Task: estimate the HSE12s result for the (010) facet of orthorhombic Nb5Cr (Cmmm, no. 65) (13.4 Å film).
Answer: mean density of states in a window of roughly ±0.2 eV centred on EF 0.936 states/eV per atom

Task: estimate the DFT (r2SCAN) result for a neutral Sr vacancy defect in monoclinic SrAgCrSe3 (P2_1/m, no. 11) (24-atom cell) (remark: doubtful: the moment doesn't fit the electron count, so bands are partly filled on this k-mesh).
Answer: calculated maximum bandgap in the neighbourhood of the Fermi energy 0.530 eV and calculated energy separation between the highest filled and lowest empty states 0.000 eV

Q: What does r²SCAN shifted to the HSE06 gap give for ScMnAsO (P4/nmm)?
A: The static refractive index n(0) is 3.31, the electronic part of the relative permittivity (εel) is 11.0, the index of refraction at 589 nm is 4.26, the double refraction at long wavelengths is 0.282, the double refraction for 589 nm light is 0.101 and the direct optical absorption onset E_onset at 1 μm⁻¹ is 1.56 eV.

Task: estimate the r²SCAN with HSE06 band edges result for a S-on-N substitution in orthorhombic Ba2VN3 (Cmce, no. 64) (site 8f at 0 0.1 0.37) (remark: further charges may be stable).
Answer: zero-phonon line energy E_ZPL for capture of a hole by the defect with charge 0 1.99 eV, E_rel (h⁺ capture at q = 0) 0.39 eV, average phonon energy for hole capture in charge state 0 84 meV, lower limit of the Huang-Rhys parameter for hole capture at q = 0 4.6, classical barrier ΔEb for non-radiative hole capture in the 0 charge state 1.64 eV and PL peak position for radiative hole capture by the 0 charge state 1.60 eV

Task: estimate the hybrid DFT (HSE06) result for Cl on O's site in amorphous Hf2Si2O5N2 (mean over sites) (remark: this method missed its lab check in oxides; a learned potential made the glass; only 3 of 6 sites gave a value).
Answer: unrelaxed charge transition level from E_VBM, 0 → +1 in the 0 geometry 1.48 eV, energy separation from the vertical 0 → +1 level up to the conduction band edge 2.92 eV, unrelaxed charge transition level from E_VBM, 0 → -1 in the 0 geometry 4.43 eV and energy separation from the vertical 0 → -1 level up to the conduction band edge -0.03 eV

Task: estimate the DFT (r2SCAN) result for MgCrB4 (Pbam).
Answer: principal EFG component Vzz at the Mg site -0.57 ×10²¹ V/m², electric field gradient asymmetry η at the magnesium nucleus 0.27, magnitude of CQ(Mg) 2.74 MHz, position of the highest-frequency peak in the magnesium NQR spectrum 0.810 MHz, principal EFG component Vzz at the Cr site -1.30 ×10²¹ V/m² and electric field gradient asymmetry η at the chromium nucleus 0.19

Task: estimate the GW (G0W0@r²SCAN) result for trigonal AlGeO3 (P-31m, no. 162) (at 5 GPa).
Answer: calculated energy band gap 6.7 eV

Task: estimate the r²SCAN shifted to the HSE06 gap result for monoclinic Ac(HF)(BF4)2F (P2_1/m, no. 11).
Answer: direct optical absorption onset E_onset at 1 μm⁻¹ 10.53 eV, calculated onset energy in excess of the band gap Eg 0.48 eV, direct optical absorption onset E_onset at 10 μm⁻¹ 11.37 eV, direct-transition absorption coefficient α(589 nm) 0.00 per μm and ideal solar cell efficiency η (thickness L = 0.5 μm, direct absorption) 0.0 %

Q: What does DFT (r2SCAN) give for orthorhombic Pd8InGa2 (Immm, no. 71)?
A: The mean density of states in a window of roughly ±0.4 eV centred on EF is 0.368 states/eV per atom.

Task: estimate the r²SCAN+rVV10 result for triclinic C12H22CoO6 (P-1, no. 2).
Answer: Curie–Weiss θ -0.68 K

Task: estimate the r²SCAN+SOC result for tetragonal Au2ZnGeSe4 (I-42m, no. 121).
Answer: formation enthalpy -0.2 eV per atom

Task: estimate the DFT (r2SCAN) result for trigonal SrHfTeO6 (P-31c, no. 163) (at 600 K).
Answer: frequency at which the normalised accumulated lattice thermal conductivity reaches 50% 53 cm^-1 and frequency at which the normalised accumulated lattice thermal conductivity reaches 90% 153 cm^-1

Task: estimate the DFT (r2SCAN) result for orthorhombic TaPt2Al5 (Fmmm, no. 69).
Answer: mean atomic volume 15 Å3/atom

Q: What does DFT (r2SCAN) give for orthorhombic Sr2Ni4GeP3 (Amm2, no. 38)?
A: The mean density of states in a window of roughly ±0.2 eV centred on EF is 0.546 states/eV per atom.

Task: estimate the hybrid DFT (HSE06) result for tetragonal rhodium vanadate (I4_1md, no. 109).
Answer: calculated energy band gap 1.4 eV

Q: What does DFT (r2SCAN) give for monoclinic Cs2Hg3F8 (C2/m, no. 12)?
A: The avg. Bader vol. (Cs) is 37.2 Å³, the avg. Bader vol. (Hg) is 19.5 Å³ and the avg. Bader vol. (F) is 16.5 Å³.

Q: What does DFT (r2SCAN) give for the 193Ir Mössbauer spectrum of LiY2Ir (Fm-3m)?
A: The Ir isomer shift relative to Ir metal is 1.91 mm/s and the QS(Ir) is 0.00 mm/s.

Task: estimate the r²SCAN+D4 result for a Li-on-Sb substitution (site 2 of 3) in trigonal SbTe (P-3m1, no. 164) (16.7% Li).
Answer: calculated energy separation between the highest filled and lowest empty states 0.000 eV

Task: estimate the DFT (r2SCAN) result for YMgIn2 (P4/mmm).
Answer: reflectivity (450 nm) 64 %, reflectivity (550 nm) 68 %, reflectivity (633 nm) 66 % and reflectivity (650 nm) 65 %

Task: estimate the DFT (r2SCAN) result for Mn2Ni9Ge (P4/mmm).
Answer: imaginary part of the interband dielectric function at 3 eV 16 and imaginary part of the interband dielectric function at 5 eV 6.2

Task: estimate the DFT (r2SCAN) result for orthorhombic MgRh2B2 (Fddd, no. 70).
Answer: avg. Bader vol. (Mg) 6.6 Å³, avg. Bader vol. (Rh) 20.2 Å³ and avg. Bader vol. (B) 9.9 Å³

Q: What does r²SCAN+U+rVV10 give for monoclinic diamminenickel(II) chloride (C2/m, no. 12)?
A: The ⟨μ_spin(Ni)⟩ including induced moments is 2 Bohr magnetons.

Q: What does r²SCAN+rVV10 give for vacancy-ordered double perovskite rubidium hexachloropalladate (Fm-3m, no. 225) (at 300 K)?
A: The phononic part of the thermal conductivity is 0.97 W m-1 K-1, the kL (no isotope scattering) is 0.98 W m-1 K-1, the phonon thermal conductivity κph in grains of size 100 nm is 0.85 W m-1 K-1, the phonon thermal diffusivity Dph is 0.65 mm²/s, the CV per unit volume is 1.50 MJ/(m³ K) and the anharmonic linewidth/frequency (heat-capacity-weighted, %) is 5.3.

Q: What does DFT (r2SCAN) give for tetragonal Mg4AuBi (P4/mmm, no. 123)?
A: The lightness (L*) is 70, the a* value is -2, the b* is -8 and the chroma (C*ab) is 8.